{"compound": "TiCaRbCl₆", "space_group": "C2/c", "method": "r2SCAN+U+rVV10", "electron DOS effective mass [m₀]": 9.3, "effective density of states in the conduction band at 300 K [cm⁻³]": 7.2e+20, "energy separation to the next conduction band of the same spin [eV]": 0.00, "energy separation to the opposite-spin conduction band minimum [eV]": 0.64, "effective hole mass [m₀]": 20, "hole density-of-states effective mass [m₀]": 7.0}
{"compound": "BaAg2SiTe4", "space_group": "I222", "method": "r2SCAN+rVV10", "heat of formation [eV per atom]": -0.61}